orthorhombic LaIrSn (Pnma) was studied in r2SCAN, where its partial DOS of La 5d states at EF per eV and La atom equals 0.55, its partial DOS of La 4f states at EF per eV and La atom equals 0.074, its partial DOS of Ir 5d states at EF per eV and Ir atom equals 0.33, its partial DOS of Sn 5s states at EF per eV and Sn atom equals 0.040 and its partial DOS of Sn 5p states at EF per eV and Sn atom equals 0.41.